Simulation summary

Ga$_2$AlPAs$_2$ in I-4m2, tetragonal | PET-OMat-S (machine-learned potential) | unit-cell volume (12 atoms) 272.4 Å³
NbZn2Ga in P4/mmm | PET-OMat-S (machine-learned potential) | volume of the conventional unit cell 61.82 Å³ | number of formula units Z 1
Na5CuO4 in C2/m | PBEsol+U+D3(BJ) | volume of the unit cell 268.3 Å³ | number of atoms in the cell 20 | volume per atom 13.42 Å³
HfZrCAs in P3m1, trigonal | SevenNet-l3i5 (machine-learned potential) (remark: doubtful: it relaxed to a cell whose proportions differ from the given one's by over 8%) | cell volume V 65.59 Å³ | number of atoms in the cell 4
alpha-ThSi2-type ytterbium disilicide | r²SCAN+rVV10 | cell volume V 222.1 Å³ | number of atoms in the cell 12
LuNiGa in Pnma, orthorhombic | r²SCAN | conventional cell volume 201.4 Å³ | number of atoms in the cell 12
Cs$_2$KCdF$_5$ in Immm, orthorhombic | r²SCAN | cell volume V 389.5 Å³ | number of atoms in the cell 18
ordered Ga$_{0.5}$Al$_{0.5}$N in P3m1, trigonal | PET-MAD-S 1.6 (machine-learned potential) | cell volume (4 atoms) 43.62 Å³
InGaSe$_3$ in P6$_1$, hexagonal | r²SCAN | volume of the unit cell 819.9 Å³ | number of atoms in the cell 30
c-boron nitride | PBE | unit cell volume (8 atoms) 47.62 Å³
MgRhAu in Cm | r²SCAN | cell volume 189.2 Å³ | number of formula units Z 4 | volume per atom 15.77 Å³
alpha-zirconium nitride bromide | optB86b-vdW | volume of the unit cell (6 atoms) 129.5 Å³ | volume per atom 21.58 Å³
CuAlTe$_2$ (copper aluminum ditelluride) in Ama2, orthorhombic | PBEsol | cell volume V (32 atoms) 862.8 Å³
Na4CdOF4 in P4/mmm | r²SCAN | cell volume 245.2 Å³ | number of atoms in the cell 20
AlAsO3 in R-3 | r²SCAN+D4 | unit cell volume (hexagonal axes) 371.4 Å³ | number of atoms in the cell 30
Hf$_6$RuAl$_2$ in P-62m, hexagonal | r²SCAN | cell volume V 178.8 Å³ | number of atoms in the cell 9